Simulation summary

When CrTlBrCl2 in P4/mmm is calculated with r2SCAN+U+rVV10, the centre of gravity of the occupied Br 4p states with respect to the Fermi energy is -3.82 eV, the occupation n_3p per Cl atom is 5.5 and the centre of gravity of the occupied Cl 3p states with respect to the Fermi energy is -4.30 eV. We ran r²SCAN on Co4VTi5 in P4/mmm and found that its single-crystal elastic constant C11 is 248 GPa, its single-crystal elastic constant C12 is 87.2 GPa, its single-crystal elastic constant C13 is 97.3 GPa, its single-crystal elastic constant C33 is 257 GPa, its single-crystal elastic constant C44 is 70.9 GPa and its single-crystal elastic constant C66 is 68.0 GPa.